Within DFT-LDA, CuAgGa2O4 in P2/m is found to have a conventional cell volume (Z = 1) of 89.99 Å³ and a volume per atom of 11.25 Å³.